First-principles data

Compound & Symmetry & Method & Result \\
\hline
SrSb2O4 & C2/m & r2SCAN+rVV10 & elastic stiffness C44 28.6 GPa; elastic stiffness C55 5.9 GPa; elastic stiffness C66 11.5 GPa; elastic stiffness C15 4.0 GPa; elastic stiffness C25 -1.7 GPa; elastic stiffness C35 0.7 GPa \\
Pb$_2$TeO$_5$ & C2/c, monoclinic & r2SCAN & elastic stiffness C46 0.3 GPa \\
Pd$_3$Y$_2$Si$_2$ & C2/m, monoclinic & r2SCAN & elastic stiffness C44 65.3 GPa; elastic stiffness C55 38.3 GPa; elastic stiffness C66 63.0 GPa; elastic stiffness C15 -2.6 GPa; elastic stiffness C25 -12.1 GPa; elastic stiffness C35 14.2 GPa \\
Nb5W2 & I4/mmm & r2SCAN & elastic stiffness C11 320 GPa; elastic stiffness C12 160 GPa; elastic stiffness C13 152 GPa; elastic stiffness C33 298 GPa; elastic stiffness C44 33.0 GPa; elastic stiffness C66 44.6 GPa \\